Computed values

r2SCAN+rVV10 gives a-Al0.89Si0.11O1.55 (remark: a learned potential made the glass) an electronic dielectric constant of 2.71 and a static dielectric constant of 7.32.